Formula & Symmetry & Method & Remark & Total magnetic moment [μB/formula unit] \\
\hline
LaMnPtGe2 & I-4m2 & DFT (PBEsol) & - & 0.00 \\
Li4Rh2PbAs & I-42d & DFT (PBE) & - & 0.00 \\
HfCoRhAl & F-43m & r2SCAN meta-GGA & - & 0.00 \\
MnFeB$_{2}$ & Amm2 & optB88-vdW & - & 3.51 \\
zircon-type gadolinium vanadate & - & LAK & in its own antiferromagnetic order & 0.00 \\
Na$_{3}$Mn$_{2}$NiP$_{3}$ & P4/nmm & r2SCAN meta-GGA & - & 0.00 \\
Cr$_{2}$NiAu & P4/mmm & HSE06 hybrid DFT & another spin order may be lower & 0.89 \\
CsAgHgSe2 & Cmme & r²SCAN+rVV10 & - & 0.00 \\
LiSrB3S6 & Cc & r2SCAN meta-GGA & - & 0.00 \\
Mg4P2Te & R-3m & r²SCAN+rVV10 & - & 0.00 \\
MnZnSi & I4/mmm & HSE12s & doubtful; another spin order may be lower & 4.33 \\
K$_{2}$LiVO$_{4}$ & C2/m & r2SCAN meta-GGA & - & 0.00 \\
tetrasodium orthosilicate (Na$_{4}$SiO$_{4}$) & C2/c & r2SCAN meta-GGA & - & 0.00 \\
Sc$_{3}$HfSi$_{4}$O$_{13}$N & C2/m & r2SCAN meta-GGA & - & 0.00 \\
Ag16BiAl7B8Se32 & P1 & r²SCANh & - & 0.00 \\
HfTa$_{2}$Nb$_{2}$W$_{12}$Os$_{2}$ & R-3m & r2SCAN meta-GGA & - & 0.00 \\